Computed values

čejkaite (sodium uranyl tricarbonate) (Cc) was studied in r²SCAN, where its U 6d orbital occupancy per atom equals 1.7, its occupied U 6d band center relative to the valence band maximum equals -3.52 eV, its U 5f orbital occupancy per atom equals 2.5, its occupied U 5f band center relative to the valence band maximum equals -1.65 eV, its C 2p orbital occupancy per atom equals 1.4 and its occupied C 2p band center relative to the valence band maximum equals -5.35 eV.
Mn3Sn2Al (Cmmm) was studied in r²SCAN (remark: not the ground state), where its atomic volume equals 17 Å³/atom.
A neutral vacancy on the indium sublattice in Pr2Pd2In (P4/mbm) (In-rich) was studied in r²SCAN, where its E_f (unrelaxed) equals 2.26 eV and its change in total magnetization ΔM (4f moments not counted) equals 0.0 Bohr magnetons.
Within r²SCAN, Zr2Ga (P63/mmc) is found to have a reflectance trough wavelength of 610 nm and a reflectivity at the dip of 49 %.
A (001) slab of Nb2VO6 (P42/mnm) (terminated by a half layer of VO2, with NbO2 beneath) was studied in r²SCAN, where its calculated band gap energy at the crystal face equals 0.13 eV.
CdZnF4 (I41/a) was studied in r²SCAN, where its in-plane (ab) hole effective mass equals 6.8 m₀ and its m_h* along c equals 12 m₀.
Sr2SeI2 (P-3m1) (constrained to the Sr2TeI2 lattice) was studied in r²SCAN+D3(BJ), where its softest optical mode frequency at q = 0 (negative if unstable) equals 41.99 cm^-1.
Zn2Ni11O13 (Immm) was studied in r²SCAN+U, where its electron effective mass along the a axis equals 0.31 m₀, its electron effective mass along b equals 0.32 m₀ and its effective electron mass in the c direction equals 0.33 m₀.
Ba2Rh3AgSn4 (P-4m2) was studied in r²SCAN, where its volume-normalised absorption cross-section of a small spherical particle in water over 400–700 nm equals 30 μm²/μm³ and its volume-normalised absorption cross-section of a small spherical particle in water over 700–1350 nm equals 6.6 μm²/μm³.
Au2AgAl (P4/mmm) (constrained to the Au2AgZn lattice) was studied in r²SCAN, where its product of resistivity and electron mean free path in the ab plane equals 9.778 10⁻¹⁶ Ω m² and its product of resistivity and electron mean free path along the c direction equals 11.13 10⁻¹⁶ Ω m².
Within r²SCAN+D3(BJ), a 2D sheet of InGeTe3 (P-31m) (1 monolayer) is found to have an E_f of -0.2 eV per atom.
a H-phase Ti2AlN(0001)/orthorhombic FeAl3Si2(001) stack was studied in r²SCAN+rVV10, where its work of separation per unit area equals 4.08 J/m2, its shortest film–substrate distance equals 2.53 angstrom and its contact potential difference equals 0.229 eV.